Zn2HgMg3S6 (Cm, #8) was studied in HSE06, where its calculated electronic band gap equals 2.94 eV.

Ru3Tc (111) (Pmm2, #25) was studied in r²SCAN, where its surface energy equals 3.19 J m⁻².

Electrons in BaAl2O(BO3)2 (R32) was studied in HSE06 + spin-orbit coupling, where its peak τ-scaled power factor σS²/τ at 300 K equals 3.1 ×10¹⁰ W/(m K² s), its peak τ-scaled power factor σS²/τ at 600 K equals 8.5 ×10¹⁰ W/(m K² s) and its peak τ-scaled power factor σS²/τ at 900 K equals 15 ×10¹⁰ W/(m K² s).

Within DD-RSH-CAM, a Sb atom occupying a Ge lattice site in Be2Ge2AsP3 (C2, #5) is found to have an ε(1+/0) − Ev of 1.48 eV and an Ec − ε(1+/0) of 0.04 eV.